{"formula": "Cd3BeS4", "sg": "I-42m", "xc": "phonons at Γ and the response to a field (r2SCAN+rVV10)", "static relative permittivity supplied to AMSET": 8.9, "effective polar-mode energy Epo [meV]": 38}
{"formula": "stannite Cu2CdSiTe4", "case": "temperature: 600, bands: hse06, carriers: electrons, doping: 19", "xc": "phonons at Γ and the response to a field (r2SCAN)", "static relative permittivity supplied to AMSET": 12.7, "effective polar-mode energy Epo [meV]": 19}
{"formula": "stannite Cu2HgSiTe4", "case": "temperature: 600, bands: hse06, carriers: electrons, doping: 19", "xc": "phonons at Γ and the response to a field (r2SCAN+rVV10)", "static relative permittivity supplied to AMSET": 16.8, "effective polar-mode energy Epo [meV]": 12}
{"formula": "AgInTe2", "sg": "Pna21", "case": "temperature: 900, bands: hse06, carriers: holes, doping: 19", "xc": "phonons at Γ and the response to a field (r2SCAN+rVV10)", "static relative permittivity supplied to AMSET": 11.3, "effective polar-mode energy Epo [meV]": 19}